1. Ti3InAl2 [P4/mmm, No. 123]: DFT (r2SCAN) mean ε2 over 800–2500 nm (interband only, no Drude term) 27
2. weberite-type La3NbO7 [Pnma, No. 62], at 300 K: DFT (r2SCAN) force from third-order IFCs as % of that from second-order IFCs at classical thermal displacements 15, 100 × τ_4ph⁻¹/τ_total⁻¹ for heat-carrying modes 18, percentage of κ_lat carried by phonon coherences 37
3. MgAg12Zn6 [R-3], (32-51) surface: DFT (r2SCAN) specific surface energy 0.93 J/m^2
4. MnZrO3 [R3c, No. 161], at 600 K: r2SCAN+U lattice thermal conductivity κ_L of an individual 100 nm crystallite along the a axis 2.8 W/mK, lattice thermal conductivity along the b axis within a single 100 nm grain 2.8 W/mK, c-axis κ_ph within one 100 nm crystallite 2.9 W/mK
5. alpha-Bi(SeO3)Cl: DFT (r2SCAN) formation energy per atom -1.10 eV/atom
6. SrCuIn4 [Cmcm, No. 63]: DFT (r2SCAN) lightness (L*) 88, a* coordinate in CIELAB color space 1, colour coordinate b* 2, C* value in CIELAB color space 2
7. Rb2NaInSb2 [Ibam, No. 72]: r2SCAN+rVV10 m_e*[100] 0.63 m_0, electron effective mass along c 1.5 m_0, b-axis electron effective mass 1.8 m_0
8. N2O [Pnma, No. 62], at 4 GPa: evGW0@PBEsol calculated E_gap 10.34 eV
9. Y3BS6 [Cmc21, No. 36]: DFT (r2SCAN) CBM effective mass 0.90 m_0
10. PdPt2Al2 [P4/mbm]: DFT (r2SCAN) density of states at the Fermi level with spin-orbit coupling 0.31 per eV per atom
11. Pd8Ge2Sb [C2/m, No. 12]: DFT (r2SCAN) mean Bader charge on palladium atoms -0.20 e, mean Bader charge on germanium atoms 0.52 e, mean Bader charge on antimony atoms 0.59 e
12. BaPd4SbAs2 [P4/mmm, No. 123]: DFT (r2SCAN) ħω_p (intraband, unscreened) 4.54 eV, minimum unscreened ħω_p over polarizations 3.87 eV, lowest-energy plasmon 13.25 eV, quasi-static Q_LSPR (−ε_1/ε_2) at 633 nm 0.71, percentage of solar radiation absorbed by an opaque slab 43 %, fraction of daylight transmitted by a 10-nm-thick film 45 %